r²SCAN+rVV10 run on Sr6PS2Br3 in #12 finished: formation energy relative to the convex hull = 51 meV/atom, cohesive energy (E_coh) = 4.15 eV atom⁻¹, density of states at the Fermi level = 0.36 per eV per atom, unrenormalized Sommerfeld coefficient γ0 = 10.2 mJ/(mol K²), D_calc = 4.09 g/cm³
r2SCAN meta-GGA run on Y3Sc2S7 in #12 finished: formation energy relative to the convex hull = 13 meV/atom, cohesive energy (E_coh) = 5.75 eV atom⁻¹, density of states at the Fermi level = 0.12 per eV per atom, unrenormalized Sommerfeld coefficient γ0 = 3.4 mJ/(mol K²), D_calc = 3.78 g/cm³